First-principles data

DFT (r2SCAN) predicts that Sc$_3$CoAs$_2$ (Pnma, orthorhombic) has an E$_{hull}$ of 69 meV/atom, a cohesive energy E$_c$ of 4.85 eV/atom, a DOS at the Fermi level of 0.33 per eV per atom, an unenhanced Sommerfeld coefficient γ of 4.62 mJ/(mol K²) and a D$_{calc}$ of 5.27 g/cm3.
DFT (r2SCAN) gives Cu$_4$NiSi$_2$S$_7$ (P1, triclinic) a S$_{vib}$(50 K) of 38 J/(mol K), a S$_{vib}$(100 K) of 119 J/(mol K), a S$_{vib}$(200 K) of 270 J/(mol K), a S$_{vib}$(298 K) of 385 J/(mol K), a S$_{vib}$(600 K) of 610 J/(mol K) and a S$_{vib}$(1000 K) of 785 J/(mol K).
DFT (r2SCAN) gives MoNi (Cmcm, orthorhombic) an E$_{hull}$ of 58 meV/atom, a cohesive energy E$_c$ of 5.12 eV/atom, a DOS at the Fermi level of 0.78 per eV per atom, an unenhanced Sommerfeld coefficient γ of 3.70 mJ/(mol K²) and a D$_{calc}$ of 9.96 g/cm3.
DFT (r2SCAN) gives Sc$_5$Rh$_6$Zn (Immm, orthorhombic) an E$_{hull}$ of 5 meV/atom, a cohesive energy E$_c$ of 5.52 eV/atom, a DOS at the Fermi level of 0.27 per eV per atom, an unenhanced Sommerfeld coefficient γ of 7.7 mJ/(mol K²) and a D$_{calc}$ of 7.89 g/cm3.